Calculated properties

When Al<sub>3</sub>As<sub>4</sub>GaIn<sub>2</sub>Sb<sub>2</sub> (P1, No. 1) is calculated with r2SCAN+rVV10, the unit-cell volume (12 atoms) is 316.0 Å³. When Ge<sub>2</sub>InLa (P-3m1, No. 164) is calculated with MACE-MPA-0 (machine-learned potential), the cell volume V is 204.1 Å³ and the number of formula units Z is 2. When AuB<sub>2</sub>SiV<sub>4</sub> (Amm2, No. 38) is calculated with HSE06, the unit-cell volume (Z = 2) is 192.7 Å³. We ran PET-OMAD-S (machine-learned potential) on C<sub>2</sub>NbTa (R-3m, No. 166) and found that its cell volume V (hexagonal axes) is 131.9 Å³ and its number of formula units Z is 3. We ran SevenNet-l3i5+D3(BJ) (machine-learned potential) on As<sub>4</sub>Ga<sub>2</sub>MgSn (I-42m, No. 121) and found that its unit cell volume (16 atoms) is 404.2 Å³. When Bi<sub>2</sub>Se<sub>3</sub>TeTl<sub>2</sub> (Cm, No. 8) is calculated with PBEsol, the cell volume is 479.6 Å³ and the number of formula units Z is 2. We ran r2SCAN on Ag<sub>3</sub>Ca (P6<sub>3</sub>/mmc, No. 194) and found that its unit cell volume is 166.4 Å³ and its number of atoms in the cell is 8. We ran MACE-MPA-0 (machine-learned potential) on CdMgPd<sub>3</sub>Si (R3m, No. 160) and found that its conventional cell volume (hexagonal axes) is 297.1 Å³ and its number of atoms in the cell is 18. We ran SevenNet-0 (machine-learned potential) on RhTa (P4/nmm, No. 129) and found that its unit cell volume (Z = 2) is 66.07 Å³. When AlGaInSb<sub>3</sub> (C222<sub>1</sub>, No. 20) is calculated with PBEsol, the unit cell volume (Z = 4) is 734.9 Å³ and the volume per atom is 30.62 Å³. When ordered Hf<sub>0.5</sub>Ti<sub>0.5</sub>PdNiAl (Pmn2<sub>1</sub>, No. 31) is calculated with r2SCAN, the conventional cell volume (16 atoms) is 231.2 Å³. When InSnSr<sub>2</sub> (P4/mmm, No. 123) is calculated with r2SCAN, the volume of the unit cell (Z = 1) is 132.8 Å³. When RhIn2 (Fm-3m) is calculated with r2SCAN+D3(BJ)-ATM, the conventional cell volume is 250.2 Å³ and the number of formula units Z is 4. We ran r2SCAN on Be15Al2Si2C11 (P3m1) and found that its cell volume is 232.8 Å³ and its number of formula units Z is 1. When AgAuK<sub>2</sub>Te<sub>2</sub> (P2/m, No. 10) is calculated with r2SCAN+rVV10, the unit cell volume is 199.0 Å³, the number of formula units Z is 1 and the volume per atom is 33.17 Å³. When Co<sub>2</sub>Cu<sub>7</sub>Fe<sub>3</sub> (P-4m2, No. 115) is calculated with PBEsol, the unit cell volume is 135.8 Å³ and the number of formula units Z is 1.